ThZrB4 (P6/mmm) by phonons alone in r²SCAN, at 300 K → mean free path of conduction electrons at room temperature with the r2SCAN meta-GGA 42.7 nm
Y3H2S2 (R-3m) by phonons alone in r²SCAN, at 300 K → mean free path of conduction electrons at room temperature with the r2SCAN meta-GGA 6.3 nm